Within DFT-HSE06, Au4In3Sn3Sb2 (R3m) is found to have a unit cell volume (hexagonal axes, Z = 3) of 902.8 Å³ and a volume per atom of 25.08 Å³.
Within DFT (LDA), AuCu3O8 (Amm2) (remark: doubtful: it relaxed to a cell whose proportions differ from the given one's by over 8%) is found to have a unit cell volume of 230.9 Å³ and a number of atoms in the cell of 24.
Sr39LaCu15CdO64 (C2) was studied in DFT-r2SCAN, where its unit cell volume equals 3422 Å³ and its number of atoms in the cell equals 240.
Within PET-OMat-S (machine-learned potential), ordered Ge0.25Si0.75 (P-4m2) is found to have a unit cell volume (4 atoms) of 84.51 Å³.
Y2PS (C2/m) was studied in DFT-HSE06, where its unit cell volume equals 174.8 Å³, its number of atoms in the cell equals 8 and its volume per atom equals 21.84 Å³.
Within DFT (LDA), NbVWS8 (Cm) is found to have a unit cell volume of 547.4 Å³ and a number of atoms in the cell of 22.
Within DFT-r2SCAN, Ti5Sn (P-62m) is found to have a unit cell volume of 107.1 Å³ and a number of formula units Z of 1.
CrSi2O2N3 (Imm2) was studied in r2SCAN+rVV10, where its unit cell volume equals 189.8 Å³ and its number of atoms in the cell equals 16.